Calculated properties

We ran r²SCAN on CaBa2O3 [P-3m1, trigonal] and found that its magnetic moment per formula unit is 0.00 μB. When AlGaCuLiS4 [P222_1, orthorhombic] is calculated with r²SCAN+rVV10, the total spin moment per formula unit is 0.00 μB. We ran r²SCAN+rVV10 on KGaSe2 [I-4m2] and found that its total magnetic moment is 0.00 μB/formula unit. We ran r²SCANh on BaAc2SeF6 [P-3m1] and found that its total magnetic moment per formula unit is 0.00 μB. When CuI (copper monoiodide) [P4_2/mnm, tetragonal] is calculated with r²SCAN+rVV10, the net magnetic moment is 0.00 μB/formula unit. We ran r²SCAN+rVV10 on MoTe3S8 [R-3m, rhombohedral] (remark: another spin order may be lower) and found that its total magnetic moment is 2.00 μB per formula unit. We ran r²SCAN on Sc3HgC [Pm-3m] and found that its magnetic moment is 0.7 μB/formula unit. We ran HSE06 on MnBeKF6 [C2/c, monoclinic] and found that its total spin moment is 0.00 μB/formula unit. We ran r²SCAN on TaAsO5 [C2, monoclinic] and found that its total magnetic moment per formula unit is 0.00 μB. When Pb2Pd2Ge [Cm, monoclinic] is calculated with r²SCAN, the magnetic moment is 0.00 μB/formula unit. When Co2ZrSe2I4 [P-3m1] is calculated with r²SCAN+rVV10, the net moment is 0.00 μB/formula unit. When VCoSb [F-43m] is calculated with r²SCAN, the net moment per formula unit is 1.00 μB. When SiSe2 (silicon(IV) selenide) [P4_2/nmc, tetragonal] is calculated with HSE06+D3, the total magnetic moment is 0.00 μB/formula unit. We ran r²SCAN on Na2Hg2Se3 [C2/c] and found that its net magnetic moment is 0.00 μB per formula unit. We ran r²SCAN on KLuMg6S8 [Fm-3m] and found that its total spin moment per formula unit is 0.00 μB. When Zn2FeO3 [Imm2] is calculated with r²SCAN+U, the magnetic moment is 0.00 μB/formula unit.